1. HfNiSi2 in Pmn21: PBEsol unit cell volume 110.3 Å³, number of formula units Z 2
2. Cr2Co3 in I4/mmm: PBEsol cell volume 103.2 Å³, number of atoms in the cell 10
3. HgPd2Ag in #225: PET-OMat-S (machine-learned potential) cell volume (16 atoms) 276.8 Å³, volume per atom 17.30 Å³
4. La2Ni3Ge in P-6m2: PBEsol volume of the conventional unit cell 116.5 Å³, number of atoms in the cell 6, volume per atom 19.41 Å³